Computed values

Within r2SCAN+rVV10, NaLaTe2 (R-3m) is found to have a unit cell volume (hexagonal axes, Z = 3) of 409.7 Å³ and a volume per atom of 34.14 Å³.
Within SCAN, ZrAl2Si (Cmcm) is found to have a unit cell volume (Z = 4) of 265.6 Å³.
Within HSE06+D3, Cd5SeS4 (R3m) is found to have a unit cell volume (hexagonal axes) of 753.6 Å³ and a number of formula units Z of 3.
HfCo2Al5 (I4/mmm) was studied in DFT-r2SCAN, where its unit cell volume equals 226.2 Å³ and its number of atoms in the cell equals 16.
MnV2S6 (C2/m) was studied in rVV10, where its unit cell volume (Z = 2) equals 320.2 Å³ and its volume per atom equals 17.79 Å³.
Within MACE-MPA-0 (machine-learned potential), YCd4SbS3O (Pmmm) is found to have a unit cell volume of 238.1 Å³ and a number of atoms in the cell of 10.
Within DFT-PBEsol, ReGa3 (P42/mnm) is found to have a unit cell volume (16 atoms) of 293.1 Å³.
ZrPdSn (F-43m) was studied in DFT-r2SCAN, where its unit cell volume (12 atoms) equals 257.4 Å³ and its volume per atom equals 21.45 Å³.
Within DFT-HSE06, Sc4PAs3 (Cmmm) is found to have a unit cell volume of 320.0 Å³ and a number of formula units Z of 2.
Within SevenNet-0 (machine-learned potential), NiPd2Zn3 (P4/mmm) (remark: doubtful: it relaxed to a cell whose proportions differ from the given one's by over 8%) is found to have a unit cell volume of 82.69 Å³, a number of atoms in the cell of 6 and a volume per atom of 13.78 Å³.
AlB2N3 (P3m1) was studied in DFT (LDA), where its unit cell volume (6 atoms) equals 43.25 Å³ and its volume per atom equals 7.208 Å³.
Within DFT-r2SCAN, CaAu5 (F-43m) is found to have a unit cell volume of 473.4 Å³ and a number of atoms in the cell of 24.
Within DFT-PBEsol, TiS (titanium(II) sulfide) (I41md) is found to have a unit cell volume of 114.3 Å³ and a number of formula units Z of 4.
Within DFT-r2SCAN, Na2Zn3Sn2S8 (Pc) is found to have a unit cell volume (30 atoms) of 714.3 Å³ and a volume per atom of 23.81 Å³.
Within r2SCAN+rVV10, CsNa2TlHfO4 (Ima2) is found to have a unit cell volume (Z = 4) of 704.2 Å³ and a volume per atom of 19.56 Å³.
SrSi6N8 (Imm2) was studied in DFT-PBEsol, where its unit cell volume (30 atoms) equals 353.1 Å³.